BiMg3Sb [P3m1, no. 156] by r2SCAN+rVV10 and r2SCAN => strongest IR peak position 124 cm⁻¹, infrared intensity IIR of the strongest IR-active phonon 910 km/mol, ΣI_IR 2409 km/mol, frequency of the highest polar LO mode 250 cm⁻¹
Hf4CrZn3 [P4/mmm] by r²SCAN => average Bader volume per Hf atom 16.5 Å³, average Bader volume per Cr atom 18.2 Å³, average Bader volume per Zn atom 18.8 Å³
TiSc5N6 [C2/m, no. 12], Vac(Ti)^×, titanium chemical potential at its upper limit by r²SCAN => defect formation energy (no ionic relaxation) 8.87 eV
Cd4ZnS2Se3 [R3m, no. 160], +2% (0001) biaxial strain, out-of-plane dimension fixed by GGA-PBEsol (remark: without LO-TO splitting) => highest phonon wavenumber at q = 0 (without LO–TO splitting) 279 cm⁻¹
Al2GaInN4 [I-42m, no. 121] by GW (G0W0 from r2SCAN) => calculated direct gap Eg,dir 3.311 eV
PtSSe [Cm], sheet, 2 layers by r²SCAN (remark: doubtful) => surface electron affinity χ 4.79 eV
PtLi8O6 [R-3, no. 148], valence-band holes by HSE06 with spin–orbit coupling (remark: The holes are so heavy that they may hop rather than move in bands, which the calculation assumes) => absolute Seebeck coefficient S(T = 600 K) at doping level N = 1e+18 cm⁻³ 822 μV K⁻¹, absolute Seebeck coefficient S(T = 600 K) at doping level N = 1e+19 cm⁻³ 623 μV K⁻¹, absolute Seebeck coefficient S(T = 600 K) at doping level N = 1e+20 cm⁻³ 425 μV K⁻¹, absolute Seebeck coefficient S(T = 600 K) at doping level N = 1e+21 cm⁻³ 223 μV K⁻¹
Ga2ZnNiBa [P4/mmm, no. 123] by r²SCAN => ratio of absorption cross-section to particle volume for a small sphere suspended in water at wavelengths of 400 to 700 nm 13 μm²/μm³, ratio of absorption cross-section to particle volume for a small sphere suspended in water at wavelengths of 700 to 1350 nm 4.6 μm²/μm³